Computed values

compound; space group; functional; result
Ca3PdAl3Ge2; P-62m; DFT-HSE06; "unit-cell volume (9 atoms) 184.3 Å³; volume per atom 20.48 Å³"
sodium indium chloride (NaInCl₄); P3m1, No. 156; LDA+SOC; unit-cell volume (6 atoms) 135.2 Å³
tantalum tungsten carbide (Ta₃WC₄); P2/m, No. 10; DFT (LDA); "unit-cell volume 85.18 Å³; number of formula units Z 1"
delta3-MoN; -; DFT-r2SCAN; unit-cell volume (16 atoms) 161.4 Å³
rubidium magnesium chromium hydride (Rb₂MgCrH₆); P-3m1, No. 164; SevenNet-l3i5 (machine-learned potential); "unit-cell volume 167.7 Å³; number of formula units Z 1"
Ta-Nb-W-Mo compound TaNb₂W₂Mo; Amm2, No. 38; DFT (LDA); unit-cell volume (Z = 2) 193.9 Å³
vanadium tin platinum sulfide (VSn₂PtS₈); P2/m, No. 10; rev-vdW-DF2; "unit-cell volume 246.0 Å³; number of atoms in the cell 12"
Rh4AgLi; Pmmm; HISS+SOC; "unit-cell volume 83.22 Å³; number of formula units Z 1"
OsO2; P42/mnm; HSE06+D3; "unit-cell volume 63.36 Å³; number of formula units Z 2"
iron cobalt silicide (Fe₂Co₇Si₃); Immm, No. 71; SevenNet-0 (machine-learned potential); unit-cell volume (Z = 2) 263.4 Å³
Ca-Ag-Ga compound Ca₂AgGa₃; Cm, No. 8; DFT-r2SCAN; "unit-cell volume (Z = 2) 257.2 Å³; volume per atom 21.43 Å³"
Mo-Rh-Cu compound MoRh₂Cu; I4/mmm, No. 139; DFT-PBEsol; "unit-cell volume 107.3 Å³; number of formula units Z 2"
WSTe; Cm, No. 8; rVV10; "unit-cell volume 269.2 Å³; number of atoms in the cell 12; volume per atom 22.44 Å³"
GaAl3P2Sb2; R3m; DFT-PBEsol; "unit-cell volume (hexagonal axes) 588.6 Å³; number of formula units Z 3; volume per atom 24.53 Å³"
Y-Rh-Zn-Ga compound Y₂Rh₃ZnGa₄; P-4m2, No. 115; DFT-r2SCAN; "unit-cell volume (10 atoms) 177.2 Å³; volume per atom 17.72 Å³"
Cd3SeSTe; C2221; Stillinger-Weber (force field); unit-cell volume (Z = 4) 687.3 Å³
ordered AlAs₀.₂₅P₀.₇₅; P-43m, No. 215; DFT-r2SCAN; unit-cell volume (8 atoms) 168.4 Å³
Ti-Ta-Nb compound TiTa₂Nb₅; I4/mmm, No. 139; r²SCAN+SOC; "unit-cell volume 286.0 Å³; number of formula units Z 2"
B₃N₃H₂; P2₁/m, No. 11; r²SCAN+rVV10; "unit-cell volume 138.1 Å³; number of formula units Z 2"
pyrite-type PdSb₂; -; DFT-PBE; unit-cell volume (Z = 4) 283.4 Å³
Ca₈As₅S; I-4, No. 82; r²SCAN+rVV10; "unit-cell volume 689.1 Å³; number of atoms in the cell 28"
PdVO3; P-1; r²SCAN+U; "unit-cell volume 114.5 Å³; number of formula units Z 2; volume per atom 11.45 Å³"
HgCd4Te5; R3m; PET-MAD-S 1.6 (machine-learned potential); "unit-cell volume (hexagonal axes) 1058 Å³; number of formula units Z 3"
barium lanthanum tantalum oxide (Ba₂LaTaO₆); C2/m, No. 12; PET-OMAD-S (machine-learned potential); "unit-cell volume 322.2 Å³; number of atoms in the cell 20"
SrGa6; P4/mmm; DFT-r2SCAN; unit-cell volume (7 atoms) 146.1 Å³
palladium silver selenide (Pd₅AgSe); P4/mmm, No. 123; SG4; "unit-cell volume 109.9 Å³; number of atoms in the cell 7"
scheelite-type ScVO₄; I4₁/a, No. 88; DFT-HSE06; "unit-cell volume 249.1 Å³; number of formula units Z 4"
yttrium ruthenium antimonide (Y₃RuSb₆); P2₁, No. 4; r²SCAN+rVV10; "unit-cell volume 2188 Å³; number of formula units Z 8"
Ba₂CuTeO₆; C2/m, No. 12; vdW-DF-cx; "unit-cell volume 563.2 Å³; number of formula units Z 4"
Pb2FeTaO6; P4/mmm; MACE-MPA-0 (machine-learned potential); unit-cell volume (10 atoms) 132.8 Å³
WGeSi; I4mm, No. 107; DFT-PBEsol; unit-cell volume (6 atoms) 84.63 Å³
W-Ir-Co compound WIr₂Co; Ama2, No. 40; HSEsol+SOC; "unit-cell volume 210.2 Å³; number of atoms in the cell 16"